formula; space group; method; remark; result
Ag3Sn4; P-3m1; PET-OMat-S (machine-learned potential); without LO-TO splitting; highest zone-center phonon frequency 138 cm-1
Cs2TlAs; Amm2; r2SCAN+rVV10; -; "nearest neighbours (Tl–As) 2.78 Å; nearest neighbours (Cs–As) 3.73 Å"